Simulation summary

compound  symmetry  functional  remark  result
Ag2SiSe3  Cm  r²SCAN+D3(BJ)  -  unit cell volume (Z = 2) 289.4 Å³
HfTi2Cu2NiAl3  Amm2  MACE-MPA-0 (machine-learned potential)  -  unit cell volume (18 atoms) 272.7 Å³
K2MnH6  Fm-3m  PET-OMat-S (machine-learned potential)  -  volume of the conventional unit cell (36 atoms) 555.2 Å³; volume per atom 15.42 Å³
Zn2ScGaO5  R3m  HSE06  -  cell volume V (hexagonal axes) 308.9 Å³; number of atoms in the cell 27
ordered Ba0.5Sr0.5MnO3  P6_3/mmc  SevenNet-l3i5 (machine-learned potential)  not the ground state  volume of the conventional unit cell (20 atoms) 258.9 Å³; volume per atom 12.95 Å³
In4Se3S  P21  PBEsol  -  unit cell volume 397.0 Å³; number of formula units Z 2
Hf3ZrS8  P-4m2  SevenNet-l3i5 (machine-learned potential)  -  volume of the conventional unit cell 249.8 Å³; number of formula units Z 1
TaNb3B4  Pm-3m  HSE06  -  cell volume 96.35 Å³; number of atoms in the cell 8
CdIn3AsSe4  R3m  HSEsol  -  conventional cell volume (hexagonal axes, 81 atoms) 2457 Å³
C14H22Cl2Cu2N4O2  P-1  PET-OMat-S+D3(BJ) (machine-learned potential)  -  unit cell volume 433.3 Å³; number of atoms in the cell 46
Cu2Co2PtNi  P4/mmm  r2SCAN  -  unit cell volume (6 atoms) 71.53 Å³
Ag2Zn3Al  R-3m  N12  -  cell volume V (hexagonal axes, Z = 3) 280.6 Å³; volume per atom 15.59 Å³